Computed values

Sr<sub>2</sub>P<sub>2</sub>S<sub>6</sub> (P2<sub>1</sub>/c), holes by HSE06 + SOC -> thermoelectric power at 900 K and a carrier density of 1e+18 cm⁻³ 770 μV/K, thermoelectric power at 900 K and a carrier density of 1e+19 cm⁻³ 572 μV/K, thermoelectric power at 900 K and a carrier density of 1e+20 cm⁻³ 373 μV/K, thermoelectric power at 900 K and a carrier density of 1e+21 cm⁻³ 176 μV/K
defect chalcopyrite HgGa2Se4 (I-4), holes by r2SCAN + SOC -> thermoelectric power at 900 K and a carrier density of 1e+18 cm⁻³ 710 μV/K, thermoelectric power at 900 K and a carrier density of 1e+19 cm⁻³ 514 μV/K, thermoelectric power at 900 K and a carrier density of 1e+20 cm⁻³ 324 μV/K, thermoelectric power at 900 K and a carrier density of 1e+21 cm⁻³ 160 μV/K
Ba5BiSbO2 (P4/mmm), holes by HSE06 + SOC -> thermoelectric power at 900 K and a carrier density of 1e+18 cm⁻³ 149 μV/K, thermoelectric power at 900 K and a carrier density of 1e+19 cm⁻³ 335 μV/K, thermoelectric power at 900 K and a carrier density of 1e+20 cm⁻³ 182 μV/K, thermoelectric power at 900 K and a carrier density of 1e+21 cm⁻³ 71 μV/K
Hg<sub>3</sub>Te<sub>2</sub>Br<sub>2</sub> (I2<sub>1</sub>3), electrons in the conduction band by HSE06 + SOC -> thermoelectric power at 900 K and a carrier density of 1e+18 cm⁻³ -649 μV/K, thermoelectric power at 900 K and a carrier density of 1e+19 cm⁻³ -451 μV/K, thermoelectric power at 900 K and a carrier density of 1e+20 cm⁻³ -258 μV/K, thermoelectric power at 900 K and a carrier density of 1e+21 cm⁻³ -103 μV/K
K3B6O10Cl (R3m), electrons by r2SCAN + SOC -> thermoelectric power at 900 K and a carrier density of 1e+18 cm⁻³ -558 μV/K, thermoelectric power at 900 K and a carrier density of 1e+19 cm⁻³ -361 μV/K, thermoelectric power at 900 K and a carrier density of 1e+20 cm⁻³ -176 μV/K
Si<sub>3</sub>As<sub>4</sub> (P-43m), holes by HSE06 + SOC -> thermoelectric power at 900 K and a carrier density of 1e+18 cm⁻³ 407 μV/K, thermoelectric power at 900 K and a carrier density of 1e+19 cm⁻³ 551 μV/K, thermoelectric power at 900 K and a carrier density of 1e+20 cm⁻³ 361 μV/K, thermoelectric power at 900 K and a carrier density of 1e+21 cm⁻³ 175 μV/K
CaMgSn (Pnma), holes by r2SCAN + SOC (remark: The undoped crystal's own electrons and holes change the coefficient by 10 μV/K or more up to 10²⁰ per cm³ at 300 K, up to 10²⁰ at 600 K and up to 10²⁰ at 900 K, and the second set's often at heavier doping and lower temperature too. Those values, of which some even have their sign reversed, hang on the overlap, and on giving electrons and holes the same relaxation time. r2SCAN can close a real gap. HSE06 gives these bands no gap) -> thermoelectric power at 900 K and a carrier density of 1e+18 cm⁻³ -39 μV/K, thermoelectric power at 900 K and a carrier density of 1e+19 cm⁻³ -34 μV/K, thermoelectric power at 900 K and a carrier density of 1e+20 cm⁻³ 11 μV/K, thermoelectric power at 900 K and a carrier density of 1e+21 cm⁻³ 72 μV/K
BaAu<sub>2</sub>S<sub>2</sub> (I4<sub>1</sub>/amd), holes by HSE06 + SOC -> thermoelectric power at 900 K and a carrier density of 1e+18 cm⁻³ 706 μV/K, thermoelectric power at 900 K and a carrier density of 1e+19 cm⁻³ 508 μV/K, thermoelectric power at 900 K and a carrier density of 1e+20 cm⁻³ 312 μV/K, thermoelectric power at 900 K and a carrier density of 1e+21 cm⁻³ 130 μV/K
Li3Zn2SbO6 (C2/m), electrons by r2SCAN + SOC -> thermoelectric power at 900 K and a carrier density of 1e+18 cm⁻³ -529 μV/K, thermoelectric power at 900 K and a carrier density of 1e+19 cm⁻³ -333 μV/K, thermoelectric power at 900 K and a carrier density of 1e+20 cm⁻³ -152 μV/K
K<sub>2</sub>Pt(IO<sub>3</sub>)<sub>6</sub> (R-3), holes by HSE06 + SOC (remark: The holes are so heavy that they may hop rather than move in bands, which the calculation assumes) -> thermoelectric power at 900 K and a carrier density of 1e+18 cm⁻³ 758 μV/K, thermoelectric power at 900 K and a carrier density of 1e+19 cm⁻³ 559 μV/K, thermoelectric power at 900 K and a carrier density of 1e+20 cm⁻³ 360 μV/K, thermoelectric power at 900 K and a carrier density of 1e+21 cm⁻³ 154 μV/K
cubic hafnium tungstate, electrons in the conduction band by r2SCAN + SOC (remark: The electrons are so heavy that they may hop rather than move in bands, which the calculation assumes) -> thermoelectric power at 900 K and a carrier density of 1e+18 cm⁻³ -779 μV/K, thermoelectric power at 900 K and a carrier density of 1e+19 cm⁻³ -580 μV/K, thermoelectric power at 900 K and a carrier density of 1e+20 cm⁻³ -381 μV/K, thermoelectric power at 900 K and a carrier density of 1e+21 cm⁻³ -177 μV/K
TlBSe<sub>3</sub> (Cc), holes by r2SCAN + SOC (remark: The undoped crystal's own electrons and holes change the coefficient by 10 μV/K or more up to 10¹⁸ per cm³ at 900 K, and the second set's often at heavier doping and lower temperature too. Those values hang on the gap, and on giving electrons and holes the same relaxation time. r2SCAN usually makes a gap too narrow. HSE06 gives these bands a gap of 1.56 eV) -> thermoelectric power at 900 K and a carrier density of 1e+18 cm⁻³ 590 μV/K, thermoelectric power at 900 K and a carrier density of 1e+19 cm⁻³ 475 μV/K, thermoelectric power at 900 K and a carrier density of 1e+20 cm⁻³ 280 μV/K, thermoelectric power at 900 K and a carrier density of 1e+21 cm⁻³ 106 μV/K
Sr<sub>2</sub>GaNbO<sub>6</sub> (I4/m), electrons in the conduction band by r2SCAN + SOC -> thermoelectric power at 900 K and a carrier density of 1e+18 cm⁻³ -841 μV/K, thermoelectric power at 900 K and a carrier density of 1e+19 cm⁻³ -643 μV/K, thermoelectric power at 900 K and a carrier density of 1e+20 cm⁻³ -444 μV/K, thermoelectric power at 900 K and a carrier density of 1e+21 cm⁻³ -248 μV/K
Ti(PO<sub>4</sub>)F (C2/c), electrons in the conduction band by r2SCAN + SOC -> thermoelectric power at 900 K and a carrier density of 1e+18 cm⁻³ -824 μV/K, thermoelectric power at 900 K and a carrier density of 1e+19 cm⁻³ -626 μV/K, thermoelectric power at 900 K and a carrier density of 1e+20 cm⁻³ -428 μV/K, thermoelectric power at 900 K and a carrier density of 1e+21 cm⁻³ -233 μV/K
In3AlP4 (P-43m), electrons by r2SCAN + SOC -> thermoelectric power at 900 K and a carrier density of 1e+18 cm⁻³ -441 μV/K, thermoelectric power at 900 K and a carrier density of 1e+19 cm⁻³ -261 μV/K, thermoelectric power at 900 K and a carrier density of 1e+20 cm⁻³ -182 μV/K
tetragonal strontium magnesium molybdate, holes by HSE06 + SOC -> thermoelectric power at 900 K and a carrier density of 1e+18 cm⁻³ 844 μV/K, thermoelectric power at 900 K and a carrier density of 1e+19 cm⁻³ 646 μV/K, thermoelectric power at 900 K and a carrier density of 1e+20 cm⁻³ 448 μV/K, thermoelectric power at 900 K and a carrier density of 1e+21 cm⁻³ 251 μV/K
Cs<sub>3</sub>(B<sub>12</sub>H<sub>12</sub>)Cl (R-3m), holes by r2SCAN + SOC -> thermoelectric power at 900 K and a carrier density of 1e+18 cm⁻³ 825 μV/K, thermoelectric power at 900 K and a carrier density of 1e+19 cm⁻³ 627 μV/K, thermoelectric power at 900 K and a carrier density of 1e+20 cm⁻³ 428 μV/K, thermoelectric power at 900 K and a carrier density of 1e+21 cm⁻³ 226 μV/K
C<sub>6</sub>H<sub>3</sub>Li<sub>2</sub>N<sub>3</sub>O<sub>7</sub> (P2<sub>1</sub>), electrons in the conduction band by HSE06 + SOC -> thermoelectric power at 900 K and a carrier density of 1e+18 cm⁻³ -774 μV/K, thermoelectric power at 900 K and a carrier density of 1e+19 cm⁻³ -576 μV/K, thermoelectric power at 900 K and a carrier density of 1e+20 cm⁻³ -378 μV/K, thermoelectric power at 900 K and a carrier density of 1e+21 cm⁻³ -179 μV/K
Bi2O2Se (C2/c), electrons by HSE06 + SOC -> thermoelectric power at 900 K and a carrier density of 1e+18 cm⁻³ -574 μV/K, thermoelectric power at 900 K and a carrier density of 1e+19 cm⁻³ -377 μV/K, thermoelectric power at 900 K and a carrier density of 1e+20 cm⁻³ -191 μV/K, thermoelectric power at 900 K and a carrier density of 1e+21 cm⁻³ -67 μV/K
HoP5 (P21/m), holes by hybrid DFT (HSE06) -> thermoelectric power at 900 K and a carrier density of 1e+18 cm⁻³ 15 μV/K, thermoelectric power at 900 K and a carrier density of 1e+19 cm⁻³ 411 μV/K, thermoelectric power at 900 K and a carrier density of 1e+20 cm⁻³ 259 μV/K, thermoelectric power at 900 K and a carrier density of 1e+21 cm⁻³ 120 μV/K
K<sub>2</sub>O<sub>2</sub> (potassium peroxide) (Cmce), holes by r2SCAN + SOC (remark: The holes are so heavy that they may hop rather than move in bands, which the calculation assumes) -> thermoelectric power at 900 K and a carrier density of 1e+18 cm⁻³ 914 μV/K, thermoelectric power at 900 K and a carrier density of 1e+19 cm⁻³ 716 μV/K, thermoelectric power at 900 K and a carrier density of 1e+20 cm⁻³ 518 μV/K, thermoelectric power at 900 K and a carrier density of 1e+21 cm⁻³ 319 μV/K
Rb<sub>2</sub>Te<sub>5</sub> (C2/m), holes by HSE06 + SOC -> thermoelectric power at 900 K and a carrier density of 1e+18 cm⁻³ 78 μV/K, thermoelectric power at 900 K and a carrier density of 1e+19 cm⁻³ 384 μV/K, thermoelectric power at 900 K and a carrier density of 1e+20 cm⁻³ 232 μV/K, thermoelectric power at 900 K and a carrier density of 1e+21 cm⁻³ 115 μV/K
S<sub>4</sub>I<sub>2</sub>O<sub>15</sub> (P1), electrons in the conduction band by HSE06 + SOC -> thermoelectric power at 900 K and a carrier density of 1e+18 cm⁻³ -736 μV/K, thermoelectric power at 900 K and a carrier density of 1e+19 cm⁻³ -538 μV/K, thermoelectric power at 900 K and a carrier density of 1e+20 cm⁻³ -338 μV/K, thermoelectric power at 900 K and a carrier density of 1e+21 cm⁻³ -130 μV/K
Sr<sub>2</sub>PbO<sub>4</sub> (strontium orthoplumbate) (Pbam), holes by HSE06 + SOC -> thermoelectric power at 900 K and a carrier density of 1e+18 cm⁻³ 817 μV/K, thermoelectric power at 900 K and a carrier density of 1e+19 cm⁻³ 618 μV/K, thermoelectric power at 900 K and a carrier density of 1e+20 cm⁻³ 420 μV/K, thermoelectric power at 900 K and a carrier density of 1e+21 cm⁻³ 227 μV/K